Within vdW-DF-cx, orthorhombic Ti₂Ag (Cmcm) (remark: doubtful: it includes the strain energy of another functional's geometry) is found to have an energy relative to the I4/mmm order of 148.0 meV/atom.